First-principles data

Crystal & Space group & System & Functional & Remark & Calculated E$_{gap}$ [eV] & experiment \\
\hline
Bi$_2$Fe$_4$O$_9$ & Pbam, orthorhombic & - & HSE06+D3 & D3 may have made this false & 3.6 & optical gap = 2.13 eV (mullite-type, powder, direct transition, calcined above 873 K, diffuse reflectance) \\
BaFePuO$_6$ & P-31c, trigonal & - & r2SCAN+U & - & 1.7 & - \\
SrEr2S4 & Pnma & - & DFT-HSE06 & 4f levels left out & 2.7 & band gap = 3.54 eV (orthorhombic) \\
RbCoTaS$_3$ & P2$_1$/m, monoclinic & - & DFT-HSE06 & - & 0.1 & - \\
CsRb2CdF5 & Immm & -0.75% biaxial strain in the (100) plane & GLLB-SC & - & 8.2 & - \\
KSnH & Ama2, orthorhombic & -2% biaxial strain in the (001) plane & DFT-HSE06 & - & 0.9 & - \\
Ga$_3$AlPSb$_3$ & Pmm2, orthorhombic & - & DFT-HSE06 & - & 0.8 & - \\
Ce$_3$Cr$_2$N$_6$ & I4/mmm, tetragonal & - & DFT-r2SCAN & - & 0.0 & - \\
AlTeI & C2/m, monoclinic & - & r2SCAN+rVV10 & - & 2.0 & - \\
Cd$_3$WN$_4$ & I-42m, tetragonal & - & HSE12s & - & 2.1 & - \\
InAl3N4 & R3m & +2.4% biaxial strain in the (0001) plane & DFT-HSE06 & - & 2.5 & - \\
LiHo3Ge2O8F2 & C2/c & - & DFT-HSE06 & 4f levels left out & 6.2 & - \\